DFT results

ordered Mg<sub>0.5</sub>Hg<sub>0.25</sub>Cd<sub>0.25</sub>S in I-42m, (110) face by r2SCAN -> E<sub>surf</sub> 0.51 J m-2
PtNbSe4 in P2/m, on the lattice of ZrNbSe4 by HSE06+D3(BJ) -> lowest zone-centre optic mode frequency (negative when imaginary) -136.3 cm^-1
CuScHfS<sub>4</sub> in Imma, substitutional aluminum on the hafnium site (Al<sub>Hf</sub>) by HSE06 -> (0/−) charge transition level above the VBM 0.01 eV, (0/−) charge transition level below the CBM 0.89 eV
MgAl<sub>2</sub>B<sub>6</sub> in R-3m by HSE06 (remark: doubtful: it includes the strain energy of another functional's geometry) -> ΔH<sub>mix</sub> relative to AlB<sub>2</sub> (P6/mmm) and MgB<sub>2</sub> (P6/mmm) -43.74 meV per atom